First-principles data

We ran HSE06 on a Na interstitial defect (Naᵢ) in a-Al₂SiO₅ (remark: this method failed its lab check; a learned potential made the glass; HSE06 spreads holes too much in silica; the carrier often lies away from the defect) and found that its σ of ε(+1/0) − E_VBM over sites is 0.37 eV. When a Li interstitial defect (Liᵢ) in a-SiO₂ is calculated with HSE06 (remark: this method failed its lab check; a learned potential made the glass; HSE06 spreads holes too much in silica), the σ of ε(+1/0) − E_VBM over sites is 0.28 eV. When substitutional Au on the Y site (Au_Y) in a-Y₂O₃ is calculated with HSE06 (remark: this method failed its lab check; a learned potential made the glass), the σ of ε(0/-1) − E_VBM over sites is 0.26 eV, the σ of ε(-1/-2) − E_VBM over sites is 0.24 eV and the σ of ε(0/-2) − E_VBM over sites is 0.22 eV. When substitutional Sc on the Hf site (Sc_Hf) in a-HfSiO₄ is calculated with HSE06 (remark: this method failed its lab check; a learned potential made the glass), the σ of ε(0/-1) − E_VBM over sites is 0.21 eV.